First-principles data

r2SCAN gives AlFe₆Ge in P4/mmm, No. 123 a magnetic moment of 15.00 μB/formula unit.
r2SCAN gives HgCu₂Ti in Fm-3m, No. 225 a net moment per formula unit of 0.00 μB.
r2SCAN gives ReZrB₃ in Cmcm, No. 63 a net moment of 0.00 μB/formula unit.
r2SCAN+rVV10 gives Hg₂Sb₂HBr in R3m, No. 160 a total magnetic moment of 0.00 μB per formula unit.
r2SCAN gives NiFe₂MgSc₄ in I4/mmm, No. 139 a magnetic moment per formula unit of 2.5 μB.
r2SCAN0 predicts that Ca7Mg(O2)8 in P1 has a net magnetic moment of 0.00 μB/formula unit.
r2SCAN predicts that HgAg₂SiSe₄ in Pmn2₁, No. 31 has a total magnetic moment per formula unit of 0.00 Bohr magnetons.
r2SCAN gives Au₃Cs₅TeO₃ in P-3m1, No. 164 a magnetic moment of 0.00 μB per formula unit.
r2SCAN predicts that SnMnSe₃ in R3, No. 146 (remark: another spin order may be lower) has a net magnetisation of 3.83 μB per formula unit.
r2SCAN gives Ir₂ZnSe₄ in Fd-3m, No. 227 a magnetic moment of 0.00 μB/formula unit.
r2SCAN gives PtCaGe in Pnma, No. 62 a net magnetisation of 0.00 μB per formula unit.
r2SCAN gives NiPdCo₂ in P-6m2, No. 187 (remark: another spin order may be lower) a magnetic moment per formula unit of 4.91 μB.
r2SCAN gives alpha-AlCaF₅ a magnetic moment per formula unit of 0.00 μB.
r2SCAN predicts that double perovskite InLiK₂F₆ has a magnetic moment of 0.00 μB per formula unit.
r2SCAN gives BiTlRb₂F₆ in I4/m, No. 87 a magnetic moment of 0.00 μB per formula unit.
vdW-DF-cx gives Sn₂MgAs₂ in R-3m, No. 166 a magnetic moment per formula unit of 0.00 μB.
r2SCAN predicts that Pt₂Pd₂Rh in R-3m, No. 166 has a total magnetic moment of 2.64 μB/formula unit.
PBE gives Ga₂MnSiO₆ in P-6m2, No. 187 (remark: another spin order may be lower) a net magnetic moment of 4.52 μB per formula unit.
PBE predicts that LiCs₃BS₄ in P-1, No. 2 has a net magnetic moment of 0.00 μB per formula unit.
r2SCAN predicts that Ni₆LiO₇ in R-3, No. 148 has a magnetic moment of 0.00 μB per formula unit.
HSE06 predicts that AsPO4 in Cc has a total magnetic moment of 0.00 μB per formula unit.
AM05 gives Cr₃TiN₄ in Pm-3m, No. 221 a magnetic moment of 6.90 μB/formula unit.
AM05 gives Co₅WTi₄ in P4/mmm, No. 123 (remark: doubtful) a total spin moment of 0.11 μB/formula unit.
vdW-DF-cx predicts that AlThSiC₂ in P3m1, No. 156 has a total magnetic moment per formula unit of 0.00 Bohr magnetons.
r2SCAN gives YCu3V4O12 in Im-3 a magnetic moment of 2.0 μB per formula unit.
AM05 gives Co₃Fe in Pm-3m, No. 221 a total spin moment of 7.36 μB per formula unit.
BEEF-vdW gives Cu₄PdSm in R3m, No. 160 (remark: 4f moments left out) a magnetic moment per formula unit of 0.00 μB.
LDA predicts that GaMn in P2₁3, No. 198 (remark: another spin order may be lower) has a net magnetic moment of 2.97 μB/formula unit.
r2SCAN predicts that TiOF in C2/m, No. 12 (remark: the magnetic order is undecided) has a total spin moment of 0.00 μB/formula unit.
PBEsol predicts that V₂Si₂O₇ in Fd-3m, No. 227 has a total spin moment per formula unit of 4.00 μB.
r2SCAN+rVV10 gives Sr3WN4 in C2/c a total magnetic moment of 0.00 μB per formula unit.
r2SCAN predicts that MoHf in Pm-3m, No. 221 has a total magnetic moment of 0.00 μB per formula unit.